First-principles data

- BiTaO$_{4}$ (bismuth tantalum oxide) in Pnna, on the r2SCAN structure: G0W0 and the Bethe-Salpeter equation, for the lowest exciton, which may be dark or indirect calculated optical gap 4.29 eV; vs experiment: BiTaO4 (phase not stated): band gap 2.6 eV
- calcite-type FeBO3 in R-3c, on the r2SCAN+U structure: r2SCAN+U with independent particles and HSE06's gap, where absorption reaches 1 per μm calculated optical gap 3.73 eV